r2SCAN+rVV10 gives C14H12ClCoN11 (#4) a splitting between the top valence band and the next same-spin band of 0.05 eV.

r2SCAN+rVV10 predicts that KAgPuTe3 (potassium silver plutonium telluride) (#63) has a splitting between the top valence band and the next same-spin band of 0.00 eV.

r2SCAN+rVV10 gives CsAgYCl6 (cesium silver yttrium chloride) (#5) a splitting between the top valence band and the next same-spin band of 0.25 eV.

r2SCAN gives CsSrCuF6 (cesium strontium copper fluoride) (#74) a splitting between the top valence band and the next same-spin band of 0.36 eV.

r2SCAN predicts that NdSm3Cu2O8 (P4mm) has a splitting between the top valence band and the next same-spin band of 0.04 eV.

r2SCAN gives Ra2GdNpO6 (Fm-3m) a splitting between the top valence band and the next same-spin band of 0.61 eV.

r2SCAN+U gives orthorhombic perovskite ScVO3 a splitting between the top valence band and the next same-spin band of 0.00 eV.

r2SCAN+U predicts that Ba2MnSi2O7Cl (#100) has a splitting between the top valence band and the next same-spin band of 0.00 eV.

r2SCAN+U predicts that orthorhombic Cr2Mo3O12 (Pbcn) has a splitting between the top valence band and the next same-spin band of 0.00 eV.

r2SCAN+rVV10 gives RbMnPuSe3 (rubidium manganese plutonium selenide) (#11) a splitting between the top valence band and the next same-spin band of 0.21 eV.

r2SCAN+U gives La5Mo2O12 (lanthanum molybdenum oxide) (#1) a splitting between the top valence band and the next same-spin band of 0.40 eV.

r2SCAN+U predicts that ZnCrP2O7 (#2) has a splitting between the top valence band and the next same-spin band of 0.55 eV.

r2SCAN+U gives BaMnF6 (barium manganese fluoride) (#225) a splitting between the top valence band and the next same-spin band of 0.00 eV.

r2SCAN+U predicts that KMnF3 (I4/mcm) has a splitting between the top valence band and the next same-spin band of 0.00 eV.

r2SCAN+rVV10 predicts that Ag(O2)2F (C2/m) has a splitting between the top valence band and the next same-spin band of 0.78 eV.

r2SCAN+U predicts that PbCoOsO6 (lead cobalt osmium oxide) (#149) has a splitting between the top valence band and the next same-spin band of 0.04 eV.

r2SCAN+U predicts that CaCoF4 (I4/mcm) has a splitting between the top valence band and the next same-spin band of 0.13 eV.

r2SCAN+rVV10 predicts that C24H24Cl2CuN8O10 (#2) has a splitting between the top valence band and the next same-spin band of 0.00 eV and a splitting between the highest spin-up and highest spin-down valence states of 0.03 eV.

r2SCAN+U gives Fe4OF7 (#4) a splitting between the top valence band and the next same-spin band of 0.12 eV.

r2SCAN+U predicts that Sr2TiWO6 (strontium titanium tungsten oxide) (#2) has a splitting between the top valence band and the next same-spin band of 0.02 eV.

r2SCAN predicts that MnN (P-1) has a splitting between the top valence band and the next same-spin band of 0.08 eV.

r2SCAN predicts that AgSn(SO4)2 (#148) has a splitting between the top valence band and the next same-spin band of 1.84 eV.

r2SCAN gives Cs2Rb2PtO4 (cesium rubidium platinum oxide) (#12) a splitting between the top valence band and the next same-spin band of 0.20 eV.

r2SCAN+U+rVV10 gives C20H28CoNa2O26 (#2) a splitting between the top valence band and the next same-spin band of 0.30 eV and a splitting between the highest spin-up and highest spin-down valence states of 0.58 eV.

r2SCAN+U gives CaCoOsO6 (calcium cobalt osmium oxide) (#149) a splitting between the top valence band and the next same-spin band of 0.79 eV.

r2SCAN+rVV10 gives CdNpI6 (P-31m) a splitting between the top valence band and the next same-spin band of 0.02 eV.

r2SCAN gives InHfIrO6 (indium hafnium iridium oxide) (#102) a splitting between the top valence band and the next same-spin band of 0.06 eV.

r2SCAN+U gives FePO4 (#61) a splitting between the top valence band and the next same-spin band of 0.01 eV.

r2SCAN gives NaLi2BeF6 (sodium lithium beryllium fluoride) (#15) a splitting between the top valence band and the next same-spin band of 0.00 eV and a splitting between the highest spin-up and highest spin-down valence states of 0.03 eV.

r2SCAN predicts that ZnCm2(SO4)2(TeO3)2 (#2) has a splitting between the top valence band and the next same-spin band of 0.00 eV.

r2SCAN+U predicts that KCrF3 (potassium chromium fluoride) (#12) has a splitting between the top valence band and the next same-spin band of 0.09 eV.

r2SCAN+U gives FeSn(BO3)2 (P-1) a splitting between the top valence band and the next same-spin band of 1.21 eV.